Calculated properties

DFT-r2SCAN run on DyZn2 (Imma, no. 74), neutral missing Zn atom, Zn-rich finished: unrelaxed E_form = 1.85 eV
DFT-r2SCAN run on Nb2Pt3 (Immm), neutral Pt vacancy, site 4i at 0 0 0.2, Pt-rich finished: unrelaxed E_form = 2.62 eV, Δμ_tot = 0.0 μB
DFT-r2SCAN run on CeNi2Sb2 (P4/nmm, no. 129), neutral missing Sb atom, site 2b at 0.75 0.25 0.5, Sb-rich finished: unrelaxed E_form = 1.89 eV, Δμ_tot = 0.2 μB
DFT-r2SCAN run on SrCu2O3 (Cmmm, no. 65), neutral missing Sr atom, Sr-rich finished: unrelaxed E_form = 8.40 eV, Δμ_tot = 2 μB
DFT-r2SCAN run on Y3Au7Ga4 (C2/m), neutral Ga vacancy, site 4i at 0.12 0 0.84, Ga-rich finished: unrelaxed E_form = 1.37 eV
r2SCAN+rVV10 run on CoBi3 (P21/c), neutral Bi vacancy, site 4e at 0.17 0.1 0.13, Bi-rich finished: unrelaxed E_form = 1.00 eV, Δμ_tot = 0.3 μB
DFT-r2SCAN run on ScPdGe (P-62m, no. 189), neutral missing Ge atom, site 1a at 0 0 0, Ge-rich finished: unrelaxed E_form = 1.99 eV, Δμ_tot = 0.0 μB
DFT-r2SCAN run on K2NiF4-type Ba2SnO4, neutral missing Sn atom, Sn-rich finished: unrelaxed E_form = 12.09 eV
DFT-r2SCAN run on Y5Ru2 (C2/c), neutral Ru vacancy, Ru-rich finished: unrelaxed E_form = 1.70 eV, Δμ_tot = 0.0 μB
DFT-r2SCAN run on beta-CuGaO2, neutral missing O atom, site 4a at 0.06 0.6 0.61, O-rich finished: unrelaxed E_form = 4.46 eV, Δμ_tot = 0.0 μB
DFT-r2SCAN run on MnAuSn (F-43m), neutral Sn vacancy, Sn-rich finished: unrelaxed E_form = 2.45 eV, Δμ_tot = 0.9 μB
DFT-r2SCAN run on Be2Ge2As3P (C2, no. 5), neutral missing As atom, site 4c at 0.25 0.24 0.22, As-rich finished: unrelaxed E_form = 3.34 eV
DFT-r2SCAN run on MnPdGe (P-62m, no. 189), neutral missing Pd atom, Pd-rich finished: unrelaxed E_form = 1.68 eV, Δμ_tot = 1.1 μB
DFT-r2SCAN run on Sr2GdO4 (Pbam), neutral Sr vacancy, Sr-rich finished: unrelaxed E_form = 9.44 eV, Δμ_tot = 0.0 μB
DFT-r2SCAN run on Al4GeS4 (Pa-3), neutral Al vacancy, site 8c at 0.22 0.22 0.22, Al-rich finished: unrelaxed E_form = 5.02 eV, Δμ_tot = 0.9 μB
DFT-r2SCAN run on CaZn2Si2 (I4/mmm, no. 139), neutral missing Zn atom, Zn-rich finished: unrelaxed E_form = 0.52 eV
r2SCAN+rVV10 run on CaAs (P-62m, no. 189), neutral missing Ca atom, site 3f at 0.32 0 0, Ca-rich finished: unrelaxed E_form = 4.41 eV, Δμ_tot = 0.0 μB
DFT-r2SCAN run on K2CrO4 (Pnma), neutral K vacancy, site 4c at 0.34 0.25 0.92, K-rich finished: unrelaxed E_form = 5.76 eV, Δμ_tot = 0.9 μB
DFT-r2SCAN run on BaMgRhIn3 (Pmma, no. 51), neutral missing Rh atom, Rh-rich finished: unrelaxed E_form = 1.72 eV, Δμ_tot = 0.0 μB
DFT-r2SCAN run on Ba2Cr3As2O2 (I4/mmm, no. 139), neutral missing O atom, O-rich finished: unrelaxed E_form = 5.68 eV, Δμ_tot = 1.3 μB
DFT-r2SCAN run on Sr2CuTeO6 (I4/m), neutral O vacancy, site 8h at 0.2 0.3 0, O-rich finished: unrelaxed E_form = 3.47 eV, Δμ_tot = 0.0 μB
DFT-r2SCAN run on ThIrAl (P-62m), neutral Th vacancy, Th-rich finished: unrelaxed E_form = 4.50 eV
DFT-r2SCAN run on TaRh2 (Pnma), neutral Rh vacancy, site 4c at 0.06 0.25 0.78, Rh-rich finished: unrelaxed E_form = 2.46 eV, Δμ_tot = 0.0 μB
DFT-r2SCAN run on Ba4Ru3O10 (Cmce, no. 64), neutral missing Ba atom, site 8f at 0 0.04 0.36, Ba-rich finished: unrelaxed E_form = 6.62 eV, Δμ_tot = 2 μB